Calculated properties

| compound | space group | system | method | remark | result | lab value |
|---|---|---|---|---|---|---|
| trigonal TiS2 (0001) with a cubic K2Se (111) overlayer | - | - | r2SCAN+rVV10 | - | work of separation 0.416 J/m2; shortest distance across the interface 3.04 Å; dipole potential step across the interface -2.91 eV | - |
| LaMoF6 | C2/m, #12 | - | r2SCAN+U | - | hole eff. mass (5° from [101]) 3.5 mₑ; m_h* along b 8.6 mₑ; hole eff. mass (15° from [10−1]) 12 mₑ | - |
| Y(CN2)F | P2_1/m, #11 | self-trapped hole (STH) | r2SCAN meta-GGA | - | trapping energy 0.30 eV; trap level above the valence band edge 1.00 eV; lattice distortion energy 0.70 eV | - |
| RbLiSeO4 | F-43m | - | MACE-MPA-0+D3(BJ) (machine-learned potential) | - | volume per atom 19.0 Å³/atom | - |
| Rb2Ag3PaBr12 | R-3m, #166 | - | r2SCAN+rVV10 | - | Rb-site V_zz 3.02 ×10²¹ V/m²; asymmetry parameter of the electric field gradient at Rb 0.00; Rb NQCC (absolute value) 9.75 MHz; highest nuclear quadrupole resonance frequency of rubidium 4.87 MHz; Ag-site V_zz 3.47 ×10²¹ V/m² | - |
| La3Au2N | Cmcm | - | r2SCAN meta-GGA | - | CIELAB lightness 72; a* coordinate in CIELAB color space 1; CIELAB b* 26; colour coordinate C* (CIELAB) 26 | - |
| 3R-molybdenum disulfide | R3m, #160 | - | r2SCAN+rVV10 and r2SCAN | - | phonon frequency ω of the mode with the highest Raman intensity 416 cm^-1; strongest Raman peak area as % of total spectral area 51; differential Raman cross section per unit volume of the strongest line 2200 ×10⁻⁹ per cm per sr; Raman efficiency (total) 4400 ×10⁻⁹ per cm per sr; mean optical dielectric constant 11.85 | MoS2 (2H, P63/mmc): electronic permittivity = 6.25 (single crystal, along c, 298 K, infrared reflectance) |
| zincblende beryllium telluride | - | - | revPBE+D3 | - | C33 104 GPa; C44 55.3 GPa; C66 55.3 GPa | - |
| 15R-zinc sulfide | R3m, #160 | point defect Fe_Zn, 3a site, fractional coordinates 0, 0, 0.27, growth limit where the defect forms most readily | r2SCAN with HSE06 band edges | - | defect formation enthalpy with the Fermi energy at midgap 0.26 eV | - |
| CsYMgSe3 | Cmcm, #63 | - | r2SCAN+rVV10 | - | number of electrons in occupied 5p states per Cs atom 6.0; band center ε_5p − E_VBM of occupied Cs states -7.70 eV; number of electrons in occupied 4d states per Y atom 1.8; number of electrons in occupied 4p states per Se atom 5.0; band center ε_4p − E_VBM of occupied Se states -1.48 eV | - |
| ordered Hf0.5Zr0.5O2 | Pc, #7 | nearest-neighbor Ta_Hf–H_i pair, modeled as an ordered alloy | HSE06 hybrid DFT | - | (2+/0) CTL above the VBM 3.77 eV; (2+/0) CTL below the CBM 1.81 eV; (0/−) CTL above the VBM 4.75 eV; (0/−) CTL below the CBM 0.83 eV; (−/2−) CTL above the VBM 4.91 eV; (−/2−) CTL below the CBM 0.68 eV | - |
| MgCdGe2P4 | I-4, #82 | hole-type charge carriers | HSE06 with spin–orbit coupling | - | S at carrier concentration 1e+18 cm⁻³ and T = 600 K 609 μV K⁻¹; S at carrier concentration 1e+19 cm⁻³ and T = 600 K 414 μV K⁻¹; S at carrier concentration 1e+20 cm⁻³ and T = 600 K 239 μV K⁻¹; S at carrier concentration 1e+21 cm⁻³ and T = 600 K 106 μV K⁻¹ | - |
| Sc3InO2 | Pmmn | (011) surface | r2SCAN meta-GGA | perhaps lowered by a distortion | E_surf 1.21 J/m2 | - |
| Ba2CaAl2P4 | C2/m, #12 | point defect Li_Ca, growth conditions most conducive to defect formation | r2SCAN+rVV10 with HSE06 band edges | - | defect formation enthalpy with the Fermi energy at midgap 1.18 eV | - |
| cesium nitrite | P3_121, #152 | point defect Ca_Cs | DD-RSH-CAM | - | (+/0) CTL above the VBM 5.78 eV; (+/0) CTL below the CBM 1.92 eV | - |
| HoCdRhO4 | Imma, #74 | - | r2SCAN meta-GGA | - | effective mass of holes in the c direction 1.2 mₑ; m_h* along b 1.8 mₑ; hole effective mass along the a axis 2.2 mₑ | - |
| Ag3CuRu2 | Amm2, #38 | under biaxial strain of +1.5% in the (001) plane | CHGNet 0.3.0 (machine-learned potential) | - | elastic strain energy 3.977 meV/atom; mean in-plane stress σ_∥ (positive = tensile) 2.490 GPa | - |
| BiMnSe2Br | Pnma, #62 | - | r2SCAN+rVV10 and PBEsol+U | - | frequency ω of the strongest infrared-active mode 118 cm^-1; I_IR of the strongest band 395 km/mol; IR intensity summed over all modes 1443 km/mol; ω_LO,max 228 cm^-1 | - |
| Mg30CdZnO32 | P4/mmm, #123 | - | r2SCANh | without LO-TO splitting | maximum zone-center phonon frequency (no LO-TO splitting) 663 cm^-1 | - |
| Li2PtIn | F-43m, #216 | - | WC | - | heat of formation -0.57 eV per atom | - |
| inverse Heusler Mn2FeAl | - | - | HISS | - | magnetic moment per atom 2.47 μB/atom | - |
| α-quartz silica | - | point defect O_i | HSE06 hybrid DFT | shallow levels aren't counted | highest stable charge state 1 e; lowest stable charge state q_min -2 e | - |
| SrHf(AsO4)2 | C2/m, #12 | - | r2SCAN meta-GGA | - | C11 74.0 GPa; C12 43.4 GPa; C13 24.9 GPa; C22 188 GPa; C23 52.7 GPa; C33 104 GPa | - |
| Fm-3m K2O(110) on Cmc21 Rb2S3(110), fit 2 | - | - | r2SCAN+rVV10 with HSE06 band edges | - | valence band offset ΔE_v (positive if lower in Rb2S3) 0.630 eV; conduction band offset ΔE_c (positive if lower in Rb2S3) 1.45 eV | - |